compound; space group; functional; remark; result
MnTi2S6; C2/m, No. 12; HSE06; other calculations of this phase find no net moment; net magnetic moment per f.u. 3.00 Bohr magnetons
TiMn2CdO6; R3, No. 146; LAK; -; total spin moment 8.0 μB/formula unit
Pd5Ni2; P-3, No. 147; r2SCAN; -; magnetic moment 0.00 μB/formula unit
TlLaTe2; Fm-3m; r²SCAN+rVV10; -; net moment 0.00 μB/formula unit
cooperite (PtS); -; r²SCAN+rVV10; -; magnetic moment 0.00 μB per formula unit
Co7Ru; P-6m2, No. 187; HISS; another spin order may be lower; net magnetic moment 15.51 μB per formula unit
ZrPrO2N; P21/c, No. 14; r2SCAN; 4f moments left out; total spin moment 0.00 μB per formula unit
Mo4GaTe4Se4; F-43m, No. 216; r2SCAN; the magnetic order is undecided; net moment 1.00 μB/formula unit
Sc2TeSe2; Immm, No. 71; r²SCANh; -; total spin moment 0.00 μB/formula unit
Sc5Se4; I4/m, No. 87; r2SCAN; the magnetic order is undecided; total spin moment per formula unit 0.00 μB
Ga2Mg3O6; Pmma, No. 51; r2SCAN; -; total spin moment per formula unit 0.00 μB
IrNiNaF6; P-31c, No. 163; r²SCAN+U; -; total magnetic moment 2.00 μB/formula unit
SnVO4; Cmmm; r2SCAN; -; total magnetic moment 1.00 μB per formula unit
NiFeKAs2; P4/nmm, No. 129; r2SCAN; -; total spin moment 0.00 μB/formula unit
PtLa2O5; C2/m, No. 12; r2SCAN; -; magnetic moment per formula unit 0.00 μB
Nb2Ti2C3N; R-3m, No. 166; r2SCAN; -; magnetic moment 0.00 μB per formula unit
Ti2PdAl3; R-3m; PBEsol; another spin order may be lower; total magnetic moment 0.86 μB/formula unit
Sr2LuBiO6; P21/c; r²SCAN+rVV10; -; magnetic moment per formula unit 0.00 μB
TiBa4Sb4; P-43n, No. 218; r²SCAN+rVV10; -; total spin moment 0.00 μB/formula unit
Sr3P2H4; P21/m, No. 11; r2SCAN; -; net moment per formula unit 0.00 μB
CoBaSeSO8; Cm, No. 8; r2SCAN; another spin order may be lower; magnetic moment 3.0 μB per formula unit
IrRhMnGe; P4/nmm, No. 129; r2SCAN; the magnetic order is undecided; total spin moment 5.01 μB/formula unit
InPd2Na2; C2/c, No. 15; r2SCAN; -; magnetic moment per formula unit 0.00 μB
Co3ZrMgCaNaSi3; P4mm, No. 99; r²SCAN+rVV10; -; net magnetic moment per f.u. 0.00 Bohr magnetons
CrVB4; Pmma, No. 51; HSE12s; another spin order may be lower; magnetic moment per formula unit 2.81 μB
CuTiSc; P-62m, No. 189; r2SCAN; another spin order may be lower; total spin moment 1.11 μB per formula unit
TiAlInGeO6; C2, No. 5; r2SCAN; -; net moment 0.00 μB/formula unit
V5Si3N; P63/mcm, No. 193; r2SCAN; -; total magnetic moment per formula unit 0.00 μB
SiTeS; C2/m, No. 12; HSE06; -; magnetic moment 0.00 μB per formula unit
Sc2CaO4; Cmcm, No. 63; r2SCAN; -; magnetic moment 0.00 μB per formula unit
HgCu2K3F9; P-3m1, No. 164; r2SCAN; -; magnetic moment per formula unit 2.00 μB
Mg2RhSe4; Imma; r2SCAN; -; net moment 0.00 μB/formula unit